Calculated properties

With r2SCAN, we obtain for La3In3AlGe2 (P-62m) a germanium 4p occupation number per atom of 2.8 and a centroid of the occupied Ge 4p PDOS (E_F = 0) of -2.46 eV.

With r2SCAN, we obtain for Pd3Ag2Ga8 (P2/m) a R(450 nm) of 66 %, a R(550 nm) of 68 %, a R(633 nm) of 68 % and a R(650 nm) of 68 %.